Simulation summary

Ag2CdGeS4 (No. 82) (bands: hse06, direction: fastest, kelvin: 300, field: 100, length: 50) was studied in ensemble Monte Carlo (on r2SCAN's valleys corrected by HSE06), where its electron peak velocity v_peak equals 1.72 10⁷ cm/s, its field E at which electron vd reaches 90% of v_max equals 36 kV/cm, its field strength at which the electron drift velocity vd peaks equals 49 kV/cm, its (v_peak − vd(2E_peak))/v_peak for electrons equals 29 %, its electron drift velocity vd at E = 100 kV/cm equals 1.21 10⁷ cm/s and its average energy per electron in an electric field of 100 kV/cm equals 0.639 eV.

BeSiSe3 (Cm) (bands: hse06, direction: fastest, kelvin: 300, field: 100, length: 50) was studied in ensemble Monte Carlo (on r2SCAN's valleys corrected by HSE06) (remark: with couplings borrowed from higher states, still rising where the simulation ends), where its electron peak velocity v_peak equals 2.08 10⁷ cm/s.

Within ensemble Monte Carlo (on r2SCAN's valleys corrected by HSE06, with an input set by hand), InSiTe (No. 166) (bands: hse06, direction: fastest, kelvin: 300, field: 20, length: 50, height: 0.3) (remark: with an input chosen by hand) is found to have an electron peak velocity v_peak of 0.90 10⁷ cm/s, a field E at which electron vd reaches 90% of v_max of 27 kV/cm, a (v_peak − vd(2E_peak))/v_peak for electrons of 14 %, an electron drift velocity vd at E = 20 kV/cm of 0.706 10⁷ cm/s, an average energy per electron in an electric field of 20 kV/cm of 0.065 eV and an average electron velocity over the first 50 nm at 20 kV/cm of 0.68 10⁷ cm/s.